compound & symmetry & functional & average vibrational frequency of the indium atoms [cm^-1] & average vibrational frequency of the antimony atoms [cm^-1] & average vibrational frequency of the selenium atoms [cm^-1] \\
\hline
InSb$_{2}$Se$_{3}$ & P$\bar{3}$m1, trigonal & r2SCAN+rVV10 & 102 & 102 & 122 \\